DFT results

DFT (r2SCAN) gives Ba2Zn3Al4Si (space group P-4m2) a Ba 5d partial density of states at the Fermi level per eV per Ba atom of 0.44, a Zn 3d partial density of states at the Fermi level per eV per Zn atom of 0.010, an Al 3p partial density of states at the Fermi level per eV per Al atom of 0.37 and a Si 3p partial density of states at the Fermi level per eV per Si atom of 0.15.
DFT (r2SCAN) predicts that tetragonal Hf2Ni2Pd2InAl (space group P-4m2, no. 115) has a Hf 5d partial density of states at the Fermi level per eV per Hf atom of 0.80, a Ni 3d partial density of states at the Fermi level per eV per Ni atom of 0.69, a Pd 4d partial density of states at the Fermi level per eV per Pd atom of 0.29, an In 5s partial density of states at the Fermi level per eV per In atom of 0.021, an In 5p partial density of states at the Fermi level per eV per In atom of 0.36 and an Al 3p partial density of states at the Fermi level per eV per Al atom of 0.39.
DFT (r2SCAN) gives orthorhombic Y6SbS4 (space group Cmcm, no. 63) an Y 4d partial density of states at the Fermi level per eV per Y atom of 0.87, a Sb 5s partial density of states at the Fermi level per eV per Sb atom of 0.010, a Sb 5p partial density of states at the Fermi level per eV per Sb atom of 0.070 and a S 3p partial density of states at the Fermi level per eV per S atom of 0.079.
DFT (r2SCAN) predicts that monoclinic Ni10Ga3Al3 (space group Pm, no. 6) has a Ni 3d partial density of states at the Fermi level per eV per Ni atom of 0.55, a Ga 4s partial density of states at the Fermi level per eV per Ga atom of 0.035, a Ga 4p partial density of states at the Fermi level per eV per Ga atom of 0.21 and an Al 3p partial density of states at the Fermi level per eV per Al atom of 0.28.
DFT (r2SCAN) predicts that tetragonal LaTcNiSi2 (space group I-4m2, no. 119) has a La 5d partial density of states at the Fermi level per eV per La atom of 0.98, a La 4f partial density of states at the Fermi level per eV per La atom of 0.093, a Tc 4d partial density of states at the Fermi level per eV per Tc atom of 0.98, a Ni 3d partial density of states at the Fermi level per eV per Ni atom of 0.32 and a Si 3p partial density of states at the Fermi level per eV per Si atom of 0.33.
DFT (r2SCAN) gives C14 NbCr2 a Nb 4d partial density of states at the Fermi level per eV per Nb atom of 0.64 and a Cr 3d partial density of states at the Fermi level per eV per Cr atom of 0.90.
DFT (r2SCAN) gives tetragonal La3Ag2 (space group P4/mmm, no. 123) a La 5d partial density of states at the Fermi level per eV per La atom of 1.07, a La 4f partial density of states at the Fermi level per eV per La atom of 0.12 and an Ag 4d partial density of states at the Fermi level per eV per Ag atom of 0.068.
r²SCAN+rVV10 predicts that rhombohedral Gd2TeI2 (space group R-3m, no. 166) has a Gd 5d partial density of states at the Fermi level per eV per Gd atom of 0.61, a Gd 4f partial density of states at the Fermi level per eV per Gd atom of 0.11, a Te 5s partial density of states at the Fermi level per eV per Te atom of 0.001, a Te 5p partial density of states at the Fermi level per eV per Te atom of 0.029 and an I 5p partial density of states at the Fermi level per eV per I atom of 0.031.
DFT (r2SCAN) gives RuPt (space group P4/nmm) a Ru 4d partial density of states at the Fermi level per eV per Ru atom of 0.94 and a Pt 5d partial density of states at the Fermi level per eV per Pt atom of 0.60.
DFT (r2SCAN) predicts that Ru5GaGe4 (space group P4/mmm) has a Ru 4d partial density of states at the Fermi level per eV per Ru atom of 0.28, a Ga 4s partial density of states at the Fermi level per eV per Ga atom of 0.029, a Ga 4p partial density of states at the Fermi level per eV per Ga atom of 0.089, a Ge 4s partial density of states at the Fermi level per eV per Ge atom of 0.060 and a Ge 4p partial density of states at the Fermi level per eV per Ge atom of 0.075.
DFT (r2SCAN) predicts that monoclinic Ca3MgIn3 (space group C2/m, no. 12) has a Ca 3d partial density of states at the Fermi level per eV per Ca atom of 0.48, an In 5s partial density of states at the Fermi level per eV per In atom of 0.033 and an In 5p partial density of states at the Fermi level per eV per In atom of 0.89.
DFT (r2SCAN) predicts that rhombohedral SrCa3Al8 (space group R3m, no. 160) has a Sr 4d partial density of states at the Fermi level per eV per Sr atom of 0.43, a Ca 3d partial density of states at the Fermi level per eV per Ca atom of 0.38 and an Al 3p partial density of states at the Fermi level per eV per Al atom of 0.34.